First-principles data

1. orthorhombic AgCaSb in Pnma, orthorhombic, (210) surface, outermost layer Sb, subsurface Ca, from the bulk band edges: r²SCAN surface ionization energy 3.7 eV